First-principles data

Compound; Space group; Theory; Result
Sr₂InTaO₆; I4/m; r²SCAN; "cell volume 268.6 Å³; number of formula units Z 2; volume per atom 13.43 Å³"
CoMn; P4/mmm; r²SCAN+rVV10; "cell volume 23.73 Å³; number of atoms in the cell 2"
MnCoP; Pnma; GGA-PBE; cell volume (12 atoms) 136.3 Å³
Cs₃Rb₃In₆Sb₄Te₈; P1̄; r²SCAN+rVV10; cell volume (48 atoms) 1916 Å³